First-principles data

With r²SCAN+rVV10, we obtain for GaSiTe3 [P-31m] a hole mass (in the ab plane) of 0.36 m_e and a hole mass (along c) of 1.2 m_e.
With r²SCAN+U, we obtain for Rh2MoO6 [P42/mnm] a density of 6.85 g/cm³, an energy above competing phases of -36 meV/atom and a states at Fermi level of 0.18 per eV per atom.
With r²SCAN+U+rVV10, we obtain for KCu2TcBr8 [P-1] a mean Bader basin volume (K) of 22.6 Å³, a mean Bader basin volume (Cu) of 14.6 Å³, a mean Bader basin volume (Tc) of 13.9 Å³ and a mean Bader basin volume (Br) of 34.0 Å³.
With r²SCAN+rVV10 with HSE06 band edges, we obtain for monoclinic XeF4(10-2) covered by cubic Fe(110) (remark: this method failed a lab check: a barrier's change between two metals on one substrate) an electron barrier of 3.07 eV and a hole barrier of 1.57 eV.
With r2SCAN, we obtain for MgPdZn11 [C2/m] a resistivity times mean free path along worst axis of 14.4 ×10⁻¹⁶ Ω m².
Calculations on cubic LiAg3TiSe4 [P-43m, No. 215] with r²SCAN+rVV10 shifted to the HSE06 gap yield a refractive index at long wavelengths of 2.54, an electronic permittivity of 6.45, a refractive index at 589 nm of 2.87, an onset of direct absorption at 1 per μm of 2.53 eV, a calculated onset above band gap of 0.42 eV and an onset of direct absorption at 10 per μm of 2.72 eV.
With r²SCAN+rVV10, we obtain for LaSb3 [C2/m] a permittivity at 633 nm (ε1) of 2.5 and a permittivity at 633 nm (ε2) of 24.
With r²SCAN+U+rVV10, we obtain for CsVBr3 [P63/mmc] an energy above hull of 0.0 meV/atom and a density of 4.54 g/cm³.
Calculations on tetragonal La5ZnSe4 [I4/mmm, No. 139] with r²SCAN+rVV10 yield a width of hyperbolic range of 0.00 eV and a mean interband ε2 from 800 to 2500 nm of 25.
With r²SCAN+rVV10 shifted to the HSE06 gap, we obtain for monoclinic Cs6HI3Cl2 [C2/m, No. 12] a refractive index at 589 nm (along b) of 1.69, a refractive index at 589 nm (along a) of 1.69 and a refractive index at 589 nm (perpendicular to the ab plane) of 1.71.
With r2SCAN, we obtain for rhombohedral Ti3W(PO4)6 [R3, No. 146] a formation energy of -2.65 eV per atom.
With HSE06, we obtain for a (101)-oriented surface of rutile MgF2 (F termination above Mg, from the bulk band edges) a surface electron affinity of 1.05 eV.
Calculations on trigonal Sc3Mg2Ag4 [P-3m1, No. 164] with r2SCAN yield a permittivity at 633 nm (ε1) of -5.3 and a permittivity at 633 nm (ε2) of 12.
With r²SCAN+U+rVV10, we obtain for Tl2WI2Cl4 [C2/m] a mean Bader charge (Tl) of 0.72 e, a mean Bader charge (W) of 1.92 e, a mean Bader charge (I) of -0.43 e and a mean Bader charge (Cl) of -0.62 e.
With r2SCAN, we obtain for K3PmSm2O6 [C2/m] a mean Bader charge (K) of 0.81 e, a mean Bader charge (Pm) of 2.10 e, a mean Bader charge (Sm) of 2.10 e and a mean Bader charge (O) of -1.45 e.
Calculations on orthorhombic BaIn2Te2Se2 [Cccm, No. 66] with r²SCAN+rVV10 shifted to the HSE06 gap yield a refractive index at long wavelengths of 2.57, an electronic permittivity of 6.62, a refractive index at 589 nm of 2.84, a birefringence at long wavelengths of 0.322, a birefringence at 589 nm of 0.446 and an onset of direct absorption at 1 per μm of 2.76 eV.